Compound & Symmetry & Case & Functional & Cubic forces at classical thermal displacements percent of harmonic & Four phonon percent of heat carrying phonons scattering & Tunnelling percent of conductivity \\
\hline
VAlSbO6 & No. 102 & temp. 600 K & r2SCAN+U & 17 & 5 & 8 \\